DFT results

compound, space group, system, functional, remark, result
NbRhGe, "Pnma, #62", -, r²SCAN, -, states at the Fermi level per eV per atom of its element (Nb 4d) 0.30; states at the Fermi level per eV per atom of its element (Rh 4d) 0.23; states at the Fermi level per eV per atom of its element (Ge 4s) 0.003; states at the Fermi level per eV per atom of its element (Ge 4p) 0.043
MnCrO4 (manganese(II) chromate), "Cmcm, #63", "(112) slab, top layer O, then O, O and CrO", r2SCAN+U, -, tensile surface stress averaged over directions 0.8 N/m
beta-NaFeO2-type LISe, -, -, r2SCAN+rVV10, -, elastic constant (C44) 13.3 GPa; elastic constant (C55) 11.9 GPa; elastic constant (C66) 14.5 GPa
Li2AuGa, "F-43m, #216", -, r²SCAN, -, bulk modulus 69 GPa
non-crystalline zirconium aluminum hafnium yttrium oxynitride (Zr0.47Al0.31Hf0.11Y0.11O0.804N0.658), -, -, r2SCAN+rVV10, a learned potential made the glass, electronic dielectric constant 5.34; static dielectric constant 21.9
Mg3(SO4)2(OH)2, P43212, -, r²SCAN, -, computed least direct gap 6.63 eV
Na2ZnO2, P21/c, -, r²SCAN, -, shear modulus 32.7 GPa; Young's modulus 84.5 GPa; Poisson ratio 0.29; density 3.68 g/cm³; hydrostatic bulk modulus 67.0 GPa; universal anisotropy index 0.20
non-crystalline Sn0.71Zn0.22Ga0.07O1.75, -, -, r2SCAN+rVV10, a learned potential made the glass, density 6.296 g/cm³; Young's modulus 122.145 GPa; mean coordination of the cations 5.456; mean bond length 2.043 Å; formation energy -1.736 eV/atom
Ti4Nb2In2C, "I4/mmm, #139", -, r²SCAN, -, volume 16.6 Å³ per atom
La2TeS, "R-3m, #166", -, r2SCAN+rVV10, -, unscreened plasma energy of free electrons 2.19 eV; least unscreened plasma energy over polarisations 1.20 eV; lowest plasmon 11.09 eV; plasmonic quality −ε1/ε2 at 633 nm 0.40; sunlight absorbed by an opaque piece 51 %; daylight through a 10 nm film 74 %
Pb2Cd3(SeO3)4I2, "P2/c, #13", -, r²SCAN, -, volume 19.5 Å³ per atom
Cd4ZnS2Te3, "R3m, #160", -, r²SCAN, -, energy of formation -0.63 eV per atom
MgAgAuGeS4, I-4, -, GGA-PBEsol, -, volume 21.6 Å³ per atom
pyrite-type GeN2, Pa-3, N vacancy, r2SCAN with HSE06 band edges, -, unpaired electrons (charge -1) 0.00; unpaired electrons (charge -2) 1; unpaired electrons (charge -3) 0.00
LaPdGe2 (010), "Cmcm, #63", "top layer Pd, then 2 Ge and, on the other side, top layer La, then Ge", r²SCAN, -, mean surface energy 1.43 J/m²; mean tensile surface stress averaged over directions 1.5 N/m
Zn3P2S8, "P-4n2, #118", -, r²SCAN, -, highest polar longitudinal frequency 629 cm-1
Nb4Zn, "Fmmm, #69", -, r²SCAN, -, states at the Fermi level per eV per atom of its element (Nb 4d) 0.83; states at the Fermi level per eV per atom of its element (Zn 3d) 0.017
TaV2O6, "Amm2, #38", V 2p3/2 photoelectron line, HSE, -, binding energy from the valence band top 511.58 eV
Ca5Rh2Ag, "I4/mcm, #140", -, r²SCAN, -, interband ε2 (0.5 eV) 72; interband ε2 (0.75 eV) 48; interband ε2 (1 eV) 31; interband ε2 (1.25 eV) 19; interband ε2 (1.5 eV) 18; interband ε2 (2 eV) 14
La2AuP2O, C2/m, holes, r2SCAN + SOC, "The undoped crystal's own electrons and holes change the coefficient by 10 μV/K or more up to 10¹⁹ per cm³ at 300 K, up to 10²⁰ at 600 K and up to 10²⁰ at 900 K, and the second set's often at heavier doping and lower temperature too. Those values, of which some even have their sign reversed, hang on the gap, and on giving electrons and holes the same relaxation time. r2SCAN usually makes a gap too narrow. HSE06 gives these bands a gap of 0.18 eV", Seebeck coefficient at 300 K (doping 1e+18 per cm³) -48 μV/K; Seebeck coefficient at 300 K (doping 1e+19 per cm³) 9 μV/K; Seebeck coefficient at 300 K (doping 1e+20 per cm³) 97 μV/K; Seebeck coefficient at 300 K (doping 1e+21 per cm³) 10 μV/K
Zr4Nb4Sn3Ge, Amm2, -, PET-OMat-S (machine-learned potential), -, elastic Debye temperature 294.1 K
Al4GeC2, "P3, #143", -, r²SCAN, -, net moment 0.00 μB per atom
Sr2RhGa6, -, "slab model of the (10-10) surface, ca. 10 Å thick, in the ordered crystal's own setting", GGA-PBEsol, -, density of states within about 0.2 eV of the Fermi level 0.469 states/eV per atom
Ag2ZnCdInGa, "Pm, #6", superlattice with 2/2 periodicity, r2SCAN+SOC, "doubtful: the cells may differ in a second way, such as a distortion that only some of them made, so their differences needn't come from the stated change", density of states within about 0.4 eV of the Fermi level 0.244 states/eV per atom